Task: estimate the r²SCAN result for Ca3GaP3 (Pnma, orthorhombic).
Answer: energy above hull 0.0 meV/atom, cohesive energy 3.95 eV/atom and density 2.95 g/cm³

Task: estimate the r2SCAN+rVV10 result for Na3I2Br (I4/mmm, tetragonal).
Answer: energy above hull 15 meV/atom, cohesive energy 2.86 eV/atom, density 3.65 g/cm³ and formation energy with spin-orbit coupling -1.555 eV/atom

Q: What does r2SCAN+U give for K2FeF5 (C2/m)?
A: The energy above hull is 0.0 meV/atom and the density is 3.19 g/cm³.
In the lab, K2FeF5 (orthorhombic, Pn2_1a, Pna21) shows a density of 3.16 g/cm³ (measured density).

Task: estimate the r2SCAN+rVV10 result for Ba5PbS6 (C2/m, monoclinic).
Answer: energy above hull 8 meV/atom, cohesive energy 4.87 eV/atom, density 4.77 g/cm³ and formation energy with spin-orbit coupling -2.124 eV/atom

Task: estimate the r2SCAN+rVV10 result for Ba2MgSnTe5 (Cmc21, orthorhombic).
Answer: energy above hull 38 meV/atom, cohesive energy 3.69 eV/atom, density 5.43 g/cm³ and formation energy with spin-orbit coupling -1.212 eV/atom

Q: What does r²SCAN give for Cs2NaAsF6 (Fm-3m, cubic)?
A: The energy above hull is 52 meV/atom, the cohesive energy is 3.75 eV/atom and the density is 4.55 g/cm³.

Task: estimate the r2SCAN+rVV10 result for C24H24Cu2N6O12 (P-1, triclinic).
Answer: energy above hull 309 meV/atom, cohesive energy 4.89 eV/atom and density 1.96 g/cm³

Task: estimate the r2SCAN+rVV10 result for Li2UGeTe4 (P2/m).
Answer: energy above hull 59 meV/atom, cohesive energy 3.71 eV/atom, density 6.24 g/cm³ and formation energy with spin-orbit coupling -0.788 eV/atom

Q: What does r2SCAN+rVV10 give for SbClF8 (P-1, triclinic)?
A: The energy above hull is 0.0 meV/atom, the cohesive energy is 2.93 eV/atom, the density is 3.67 g/cm³ and the formation energy with spin-orbit coupling is -1.803 eV/atom.
In experiments on SbClF8 (P-1), the density is 3.28 g/cm³ (single crystal, X-ray density, X-ray diffraction).

Task: estimate the r2SCAN+rVV10 result for Si2H2S3 (P-421c).
Answer: energy above hull 0.0 meV/atom, cohesive energy 3.87 eV/atom and density 2.00 g/cm³

Q: What does r2SCAN+rVV10 give for CsRb2HTe (P4/mmm, tetragonal)?
A: The energy above hull is 17 meV/atom, the cohesive energy is 2.32 eV/atom, the density is 3.97 g/cm³ and the formation energy with spin-orbit coupling is -0.857 eV/atom.

Q: What does r²SCAN give for CaGeF4 (Amm2, orthorhombic)?
A: The energy above hull is 149 meV/atom, the cohesive energy is 4.69 eV/atom and the density is 3.71 g/cm³.